DFT results

Q: What does r2SCAN+SOC give for CuNi in Pm-3m?
A: The magnetic moment is 0.11 μB per atom.

Task: estimate the HSE06 result for VPb2Cl6 in C2/m.
Answer: magnetic moment 0.33 μB per atom

Task: estimate the HSE06 result for BaMn2In2 in I4/mmm.
Answer: magnetic moment 0.00 μB per atom

Task: estimate the LDA result for YMnCoGe2 in I-4m2.
Answer: magnetic moment 0.41 μB per atom